Calculated properties

Formula & Space group & System & Method & Conduction band minimum below the vacuum level [eV] \\
\hline
GaO & P41212 & (001) surface, ending in Ga over O, from the bulk band edges & r2SCAN meta-GGA & 1.99 \\